DFT results

Q: What does PBEsol give for tetragonal Rb2BaZnF6 (P4/mmm, No. 123)?
A: The unit cell volume (Z = 1) is 204.2 Å³.

Q: What does r2SCAN give for orthorhombic Be2Cd2SeTe3 (Fmm2, No. 42)?
A: The conventional cell volume is 861.1 Å³ and the number of atoms in the cell is 32.

Q: What does SevenNet-0 (machine-learned potential) give for tetragonal K2TeO4 (I4/mmm, No. 139)?
A: The cell volume V is 219.2 Å³, the number of formula units Z is 2 and the volume per atom is 15.65 Å³.

Q: What does PBE give for monoclinic Ge2Sn5C5 (Cm, No. 8)?
A: The conventional cell volume is 453.0 Å³, the number of formula units Z is 2 and the volume per atom is 18.88 Å³.

Task: estimate the r2SCAN result for Tm2InTe (Cmcm).
Answer: volume of the conventional unit cell (16 atoms) 437.0 Å³ and volume per atom 27.31 Å³

Task: estimate the r2SCAN result for NaTi2Se3 (P-3m1).
Answer: cell volume 123.8 Å³ and number of atoms in the cell 6

Task: estimate the optB86b-vdW result for PdSeO4 (C2/c).
Answer: volume of the conventional unit cell 359.3 Å³, number of formula units Z 4 and volume per atom 14.97 Å³

Q: What does AM05 give for hexagonal Mg2PBr (P-6m2, No. 187)?
A: The volume of the unit cell is 100.1 Å³ and the number of formula units Z is 1.